rhombohedral Sc₈Ge₃PSe₄ (R-3m)
functional: r2SCAN
scandium 3d density of states at the Fermi energy per eV per scandium atom: 0.29
germanium 4s density of states at the Fermi energy per eV per germanium atom: 0.001
germanium 4p density of states at the Fermi energy per eV per germanium atom: 0.10
phosphorus 3p density of states at the Fermi energy per eV per phosphorus atom: 0.036
selenium 4p density of states at the Fermi energy per eV per selenium atom: 0.043